Calculated properties

SnNb₂O₆ (tin niobate) (C2/c), O-site F, Wyckoff position 8f (0.14, 0.46, 0.93) by DFT-HSE06 (remark: further charges may be stable) → (+1/0) donor level above the valence band 1.96 eV, (+1/0) donor level below the conduction band 0.55 eV
B6 Ba7 O18 Zr1 (R3̄), Ba-site K, Wyckoff position 18f (0.04, 0.47, 0.31) by r2SCAN with HSE06 band edges (remark: further charges may be stable) → (0/-1) acceptor level above the valence band 1.43 eV, (0/-1) acceptor level below the conduction band 4.32 eV
ZrO₂ (zirconia) (Pca2₁), Zr-site Cu by DD-RSH-CAM (remark: further charges may be stable) → (-2/-3) triple acceptor level above the valence band 5.31 eV, (-2/-3) triple acceptor level below the conduction band 1.14 eV
LiGaSi₂O₆ clinopyroxene (C2/c), O-site N, Wyckoff position 8f (0.11, 0.42, 0.14) by DFT-HSE06 (remark: The perfect crystal gains by a distortion that a defect or a carrier set off in another calculation, so it is probably unstable at 0 K, and these numbers are for the undistorted form) → (+1/0) donor level above the valence band 0.92 eV, (+1/0) donor level below the conduction band 5.60 eV, (0/-1) acceptor level above the valence band 2.54 eV, (0/-1) acceptor level below the conduction band 3.97 eV
Ge2TeSe (R3m), Se on Te's site by r2SCAN+rVV10 with HSE06 band edges → (0/-2) transition level above the valence band 0.27 eV, (0/-2) transition level below the conduction band 0.18 eV
Ba2 Se4 Si1 (P2₁/m), Se-on-Si antisite by DFT-HSE06 (remark: further charges may be stable) → (+2/0) transition level above the valence band 0.64 eV, (+2/0) transition level below the conduction band 2.61 eV, (0/-2) transition level above the valence band 1.68 eV, (0/-2) transition level below the conduction band 1.57 eV, (-2/-4) transition level above the valence band 2.28 eV, (-2/-4) transition level below the conduction band 0.97 eV
Bi1 Sb1 Te3 (P2/m), interstitial H by DD-RSH-CAM (remark: further charges may be stable) → (+1/-1) transition level above the valence band 0.41 eV, (+1/-1) transition level below the conduction band 0.08 eV
Mg₂SiO₄ (magnesium orthosilicate) (Cmc2₁), interstitial H by r2SCAN with HSE06 band edges → (+1/-1) transition level above the valence band 4.43 eV, (+1/-1) transition level below the conduction band 2.31 eV
Ba1 Na1 O9 P3 (P2₁2₁2₁), interstitial H by DD-RSH-CAM → (+1/-1) transition level above the valence band 6.21 eV, (+1/-1) transition level below the conduction band 4.23 eV
Al2 Ru3 Si3 (P1̄), Al-site Mg, site multiplicity 2, Wyckoff letter i, coordinates 0.05, 0.64, 0.27 by r2SCAN with HSE06 band edges → (0/-1) acceptor level above the valence band 0.00 eV, (0/-1) acceptor level below the conduction band 0.60 eV
Ag1 Ba1 F1 S1 (P4/nmm), Ag-site Ni by DFT-HSE06 → (+1/0) donor level above the valence band 1.19 eV, (+1/0) donor level below the conduction band 1.33 eV
Ba4 In2 Se5 Te2 (P4/mbm), interstitial H by r2SCAN+rVV10 with HSE06 band edges → (+1/-1) transition level above the valence band 1.84 eV, (+1/-1) transition level below the conduction band 0.82 eV